Q: What does EAM (force field) give for Ta4Cu3PtAl8 in Immm (remark: doubtful: it relaxed to a cell whose proportions differ from the given one's by over 8%)?
A: The unit-cell volume (32 atoms) is 504.2 Å³.

Task: estimate the PET-OMat-S (machine-learned potential) result for Ta2Ru7Co in P3m1.
Answer: unit cell volume (Z = 1) 143.7 Å³

Q: What does SevenNet-l3i5+D3(BJ) (machine-learned potential) give for Sc6AlN7 in C2/m?
A: The unit cell volume (Z = 2) is 303.7 Å³.

Task: estimate the DFT (r2SCAN) result for BiTh2N2 in I4/mmm.
Answer: unit cell volume (10 atoms) 234.6 Å³

Task: estimate the SCAN result for Sr2ScAlO6 in Fm-3m.
Answer: conventional cell volume 489.3 Å³, number of atoms in the cell 40 and volume per atom 12.23 Å³

Q: What does DFT (PBEsol) give for HfVN2 in P-6m2?
A: The cell volume V (4 atoms) is 39.46 Å³ and the volume per atom is 9.865 Å³.

Q: What does vdW-DF-cx give for ZrIrAuZn in I-4m2?
A: The cell volume (8 atoms) is 129.0 Å³ and the volume per atom is 16.13 Å³.

Q: What does DFT (r2SCAN) give for Ba2CuAu3Al4 in P-4m2?
A: The volume of the conventional unit cell is 222.8 Å³, the number of formula units Z is 1 and the volume per atom is 22.28 Å³.

Task: estimate the DFT (r2SCAN) result for CsTlO2 in R-3m.
Answer: conventional cell volume (hexagonal axes) 219.7 Å³ and number of atoms in the cell 12

Q: What does DFT (r2SCAN) give for La2MgMnO6 in P21/c?
A: The cell volume (20 atoms) is 233.4 Å³.

Q: What does DFT (LDA) give for CsCl-type ruthenium monosilicide in Pm-3m?
A: The volume of the conventional unit cell (Z = 1) is 24.29 Å³.

Task: estimate the DFT (PBEsol) result for AlBP2 in P-4m2.
Answer: cell volume 62.71 Å³ and number of formula units Z 1

Q: What does MACE-MPA-0 (machine-learned potential) give for Sc4Ni6SnGe3 in Pm?
A: The conventional cell volume is 217.8 Å³ and the number of formula units Z is 1.

Q: What does DFT (r2SCAN) give for Ta4CuPtAl4 in Amm2?
A: The unit-cell volume (20 atoms) is 314.8 Å³.

Task: estimate the HSE06+D3 result for ErAG garnet.
Answer: unit cell volume (160 atoms) 1659 Å³

Q: What does DFT (PBEsol) give for CdZn3Se3Te in R3m?
A: The unit-cell volume (hexagonal axes) is 603.4 Å³ and the number of formula units Z is 3.

Task: estimate the PBE+D3(BJ) result for InNbS4 in P-6m2.
Answer: cell volume 120.3 Å³ and number of formula units Z 1

Q: What does r2SCAN+rVV10 give for TiZr3S5Se3 in P3m1?
A: The cell volume is 280.1 Å³ and the number of formula units Z is 1.

Task: estimate the revTPSS result for Ga3NAs2 in P3m1.
Answer: conventional cell volume 113.1 Å³ and number of atoms in the cell 6

Q: What does vdW-DF3-opt1 give for BePbSb2 in I-42d?
A: The unit cell volume (16 atoms) is 457.4 Å³.

Q: What does rSCAN give for MoSn2 in I4/mcm?
A: The unit cell volume (Z = 4) is 248.6 Å³.

Q: What does r2SCAN+rVV10 give for RbHgBi in P63/mmc?
A: The cell volume is 230.2 Å³ and the number of formula units Z is 2.

Q: What does DFT (PBEsol) give for ordered AlP0.25As0.5Sb0.25 in R3m?
A: The unit cell volume (hexagonal axes, 24 atoms) is 570.4 Å³.

Q: What does hybrid DFT (HSE06) give for Mg2ZrZn6 in P6/mmm?
A: The cell volume V is 154.7 Å³, the number of atoms in the cell is 9 and the volume per atom is 17.19 Å³.